Simulation summary

[r2SCAN+rVV10 shifted to the HSE06 gap] Bi4 Pb1 S7 (space group Cm, monoclinic): n(589 nm) at 26° from c = 3.98, 589 nm refractive index along an indicatrix axis inclined at 11° to a = 4.52, refractive index for 589 nm light polarised parallel to the b-axis = 4.92
[r2SCAN+rVV10 shifted to the HSE06 gap] Ba1 Br5 La1 (space group C2/c, monoclinic): n(589 nm) at 41° from c = 1.98, refractive index for 589 nm light polarised parallel to the b-axis = 2.03, 589 nm refractive index along an indicatrix axis inclined at 44° to a = 2.04
[r2SCAN+rVV10 shifted to the HSE06 gap] Gd1 K1 Po2 (space group R-3m, rhombohedral): refractive index perpendicular to the c axis at 589 nm = 3.47, nc(589 nm) = 2.87
[r2SCAN shifted to the HSE06 gap] Cs1 O3 Rb1 Se1 (space group P-3m1, trigonal): refractive index perpendicular to the c axis at 589 nm = 1.72, nc(589 nm) = 1.63
[r2SCAN+rVV10 shifted to the HSE06 gap] Cl6 Ga1 Hf1 K1 (space group P-31c, trigonal): refractive index perpendicular to the c axis at 589 nm = 1.91, nc(589 nm) = 1.87
[r2SCAN+rVV10 shifted to the HSE06 gap] C14H22 (space group P21/c, monoclinic): refractive index for 589 nm light polarised parallel to the b-axis = 1.67, n(589 nm) at 4° from c = 1.68, refractive index at 589 nm nearly normal to the bc plane = 1.73
[r2SCAN+rVV10 shifted to the HSE06 gap] C3H14F2N2O13S2U2 (space group P21, monoclinic): refractive index for 589 nm light polarised parallel to the b-axis = 1.64, refractive index na at 589 nm = 1.66, refractive index n for 589 nm light polarised normal to (001) = 1.72
[r2SCAN+rVV10 shifted to the HSE06 gap] C15H18O3 (space group C2, monoclinic): refractive index for 589 nm light polarised parallel to the b-axis = 1.60, n(589 nm) at 32° from c = 1.70, 589 nm refractive index along an indicatrix axis inclined at 19° to a = 1.98
[r2SCAN shifted to the HSE06 gap] Al1 B1 Ba1 O4 (space group Cm, monoclinic): n(589 nm) at 7° from c = 1.67, refractive index for 589 nm light polarised parallel to the b-axis = 1.69, refractive index at 589 nm nearly normal to the bc plane = 1.69
[r2SCAN shifted to the HSE06 gap] Nb3 O24 P6 Sb1 (space group Pc, monoclinic): n(589 nm) at 3° from c = 1.94, refractive index for 589 nm light polarised parallel to the b-axis = 1.95, refractive index at 589 nm nearly normal to the bc plane = 1.96
[r2SCAN shifted to the HSE06 gap] Ag1 F6 Li1 Pb2 (space group R-3, rhombohedral): refractive index perpendicular to the c axis at 589 nm = 1.78, nc(589 nm) = 1.83
[r2SCAN shifted to the HSE06 gap] CsPaV2O8 (space group P-3m1): refractive index perpendicular to the c axis at 589 nm = 1.87, nc(589 nm) = 1.93
[r2SCAN+rVV10 shifted to the HSE06 gap] B1 P2 Rb3 (space group C2/c, monoclinic): n(589 nm) at 51° from c = 2.02, refractive index for 589 nm light polarised parallel to the b-axis = 2.02, 589 nm refractive index along an indicatrix axis inclined at 30° to a = 2.91
[r2SCAN shifted to the HSE06 gap] Li2 Rb2 S4 Zr1 (space group C2/m, monoclinic): nc(589 nm) = 2.26, refractive index along a* (λ = 589 nm) = 2.43, refractive index for 589 nm light polarised parallel to the b-axis = 2.52
[r2SCAN+rVV10 shifted to the HSE06 gap] C14H19N2O2 (space group Cc, monoclinic): n(589 nm) at 38° from c = 1.52, 589 nm refractive index along an indicatrix axis inclined at 37° to a = 1.78, refractive index for 589 nm light polarised parallel to the b-axis = 1.80
[r2SCAN+rVV10 shifted to the HSE06 gap] Ag1 Cl4 Rb1 Sr1 (space group P21/m, monoclinic): refractive index for 589 nm light polarised parallel to the b-axis = 1.71, n(589 nm) at 46° from c = 1.73, 589 nm refractive index along an indicatrix axis inclined at 27° to a = 1.76